Computed values

## CeCu4Al8 in I4/mmm
r2SCAN results
E_above_hull: 0.0 meV atom⁻¹
cohesive energy: 4.05 eV per atom
total DOS at the Fermi energy: 0.29 per eV per atom
bare linear specific-heat coefficient γb: 9.0 mJ/(mol K²)
mass per unit volume: 5.10 g/cc

## amorphous C:H (50 at.% H, ρ = 1.605 g/cm³)
r²SCAN+rVV10 results
remark: a learned potential made the glass
vibrational entropy at 300 K: 0.692 k_B per atom
zero-point vibrational energy: 237 meV atom⁻¹

## Zn3GaB6PO12 in R3m
r2SCAN results
phonon contribution to the entropy (T = 50 K): 12 J/(mol K)
phonon contribution to the entropy (T = 100 K): 55 J/(mol K)
phonon contribution to the entropy (T = 200 K): 168 J/(mol K)
phonon contribution to the entropy (T = 298 K): 278 J/(mol K)
phonon contribution to the entropy (T = 600 K): 564 J/(mol K)
phonon contribution to the entropy (T = 1000 K): 823 J/(mol K)

## MoAl5 in R32
PBEsol+DMFT results
electronic specific-heat coefficient γ: 4.038 mJ/(mol K²)

## AlAsO3 in R-3
r²SCAN+rVV10 results
phonon contribution to the entropy (T = 50 K): 4.0 J/(mol K)
phonon contribution to the entropy (T = 100 K): 14.0 J/(mol K)
phonon contribution to the entropy (T = 200 K): 43.0 J/(mol K)
phonon contribution to the entropy (T = 298 K): 72.5 J/(mol K)
phonon contribution to the entropy (T = 600 K): 143.0 J/(mol K)
phonon contribution to the entropy (T = 1000 K): 202.5 J/(mol K)

## Hf-Ta-Nb compound HfTa5Nb6 in Immm
r2SCAN results
E_above_hull: 35 meV atom⁻¹
cohesive energy: 7.03 eV per atom
total DOS at the Fermi energy: 1.39 per eV per atom
bare linear specific-heat coefficient γb: 39.4 mJ/(mol K²)
mass per unit volume: 12.38 g/cc
formation energy with SOC: 0.024 eV per atom

## Sc-Nb-Pt-Ni compound ScNb2Pt6Ni3 in C2/m
PBEsol+DMFT results
electronic specific-heat coefficient γ: 25.49 mJ/(mol K²)

## Ni-Au-Sn compound NiAuSn4 in P4/mmm, (101) facet, film 3.7 angstroms in thickness
PBEsol+DMFT results
electronic specific-heat coefficient γ: 7.656 mJ/(mol K²)

## strontium zinc oxide SrZnO2 in Pnma
r²SCAN, harmonic, at constant volume results
r²SCAN-calculated harmonic lattice heat capacity Cv at 298 K: 84.8 J/(mol K)

## nickel platinum silicide Ni7PtSi8 in P-1
r2SCAN results
phonon contribution to the entropy (T = 50 K): 18 J/(mol K)
phonon contribution to the entropy (T = 100 K): 88 J/(mol K)
phonon contribution to the entropy (T = 200 K): 251 J/(mol K)
phonon contribution to the entropy (T = 298 K): 381 J/(mol K)
phonon contribution to the entropy (T = 600 K): 640 J/(mol K)
phonon contribution to the entropy (T = 1000 K): 840 J/(mol K)

## MgS2O7 in P-1
r2SCAN results
isochoric molar heat capacity at 50 K: 27 J/(mol K)
isochoric molar heat capacity at 100 K: 64 J/(mol K)
isochoric molar heat capacity at 200 K: 120 J/(mol K)
isochoric molar heat capacity at 298 K: 155 J/(mol K)
isochoric molar heat capacity at 600 K: 209 J/(mol K)
isochoric molar heat capacity at 1000 K: 232 J/(mol K)

## vanadium molybdenum arsenide VMoAs2 in P-3m1
PBEsol+DMFT results
electronic specific-heat coefficient γ: 8.408 mJ/(mol K²)

## La4Ni4Fe3RuAl8 in I-42m
PBEsol+DMFT results
electronic specific-heat coefficient γ: 86.16 mJ/(mol K²)

## iron cobalt boride FeCo2B in Pna21
PBEsol+DMFT results
electronic specific-heat coefficient γ: 47.20 mJ/(mol K²)

## Sr-Mg-Sn compound Sr2Mg6Sn3 in P-62m
r2SCAN results
E_above_hull: 51 meV atom⁻¹
cohesive energy: 2.53 eV per atom
total DOS at the Fermi energy: 0.28 per eV per atom
bare linear specific-heat coefficient γb: 7.3 mJ/(mol K²)
mass per unit volume: 3.63 g/cc
formation energy with SOC: -0.385 eV per atom

## Ta2RuCN2 in Pm
PBEsol+DMFT results
electronic specific-heat coefficient γ: 9.132 mJ/(mol K²)

## Sr3Zn3Al2 in Cmcm
r2SCAN results
E_above_hull: 19 meV atom⁻¹
cohesive energy: 2.37 eV per atom
total DOS at the Fermi energy: 0.49 per eV per atom
bare linear specific-heat coefficient γb: 9.20 mJ/(mol K²)
mass per unit volume: 4.10 g/cc

## Ca3(SeO4)(TeO3)2 in P21
r2SCAN results
phonon contribution to the entropy (T = 50 K): 37 J/(mol K)
phonon contribution to the entropy (T = 100 K): 114 J/(mol K)
phonon contribution to the entropy (T = 200 K): 258 J/(mol K)
phonon contribution to the entropy (T = 298 K): 371 J/(mol K)
phonon contribution to the entropy (T = 600 K): 610 J/(mol K)
phonon contribution to the entropy (T = 1000 K): 803 J/(mol K)

## Ba2MgAg3Ga4 in P-4m2
r2SCAN results
E_above_hull: 101 meV atom⁻¹
cohesive energy: 2.87 eV per atom
total DOS at the Fermi energy: 0.64 per eV per atom
bare linear specific-heat coefficient γb: 15.0 mJ/(mol K²)
mass per unit volume: 6.24 g/cc

## In2SnO5 in Pnma
r2SCAN results
isochoric molar heat capacity at 50 K: 29.6 J/(mol K)
isochoric molar heat capacity at 100 K: 72.0 J/(mol K)
isochoric molar heat capacity at 200 K: 128.0 J/(mol K)
isochoric molar heat capacity at 298 K: 156.8 J/(mol K)
isochoric molar heat capacity at 600 K: 186.4 J/(mol K)
isochoric molar heat capacity at 1000 K: 194.4 J/(mol K)

## Rh-Ni compound Rh7Ni2 in P-31m
PBEsol+DMFT results
electronic specific-heat coefficient γ: 51.813 mJ/(mol K²)

## vanadium molybdenum oxide VMoO5 in P4/n
r²SCAN+U+rVV10 results
phonon contribution to the entropy (T = 50 K): 9.8 J/(mol K)
phonon contribution to the entropy (T = 100 K): 33.6 J/(mol K)
phonon contribution to the entropy (T = 200 K): 87.5 J/(mol K)
phonon contribution to the entropy (T = 298 K): 133.0 J/(mol K)
phonon contribution to the entropy (T = 600 K): 232.4 J/(mol K)
phonon contribution to the entropy (T = 1000 K): 315.7 J/(mol K)

## Ir-Co-Zn compound Ir2CoZn in I-4m2, (100) facet, film 9.2 angstroms in thickness
PBEsol+DMFT results
electronic specific-heat coefficient γ: 22.728 mJ/(mol K²)

## Pb(SCN)2 in C2/c
r²SCAN+rVV10 results
phonon contribution to the entropy (T = 50 K): 32.9 J/(mol K)
phonon contribution to the entropy (T = 100 K): 79.8 J/(mol K)
phonon contribution to the entropy (T = 200 K): 149.1 J/(mol K)
phonon contribution to the entropy (T = 298 K): 198.1 J/(mol K)
phonon contribution to the entropy (T = 600 K): 297.5 J/(mol K)
phonon contribution to the entropy (T = 1000 K): 378.7 J/(mol K)